formula; space group; method; result
SnAg4Sb; P4mm; r2SCAN meta-GGA; DOS at the Fermi level (SOC included) 0.29 per eV per atom
Pt2VTa5; P-4m2; r2SCAN meta-GGA; "DOS at the Fermi level (SOC included) 0.83 per eV per atom; cohesive energy with SOC 7.03 eV/atom"
Hf2Mo3B4; Pnma; r2SCAN meta-GGA; DOS at the Fermi level (SOC included) 0.21 per eV per atom
Sc4Pt7Si2; Pbam; r2SCAN meta-GGA; "DOS at the Fermi level (SOC included) 0.39 per eV per atom; cohesive energy with SOC 5.96 eV/atom"
Sc2PtAl3; P63/mmc; r2SCAN meta-GGA; "DOS at the Fermi level (SOC included) 0.62 per eV per atom; cohesive energy with SOC 4.88 eV/atom"
TmRhSn; P-62m; r2SCAN meta-GGA; DOS at the Fermi level (SOC included) 0.53 per eV per atom
AuSc4GeO; Cmcm; r2SCAN meta-GGA; DOS at the Fermi level (SOC included) 0.49 per eV per atom
NiPt2F11; Ibam; r²SCAN+U+rVV10; DOS at the Fermi level (SOC included) 0.53 per eV per atom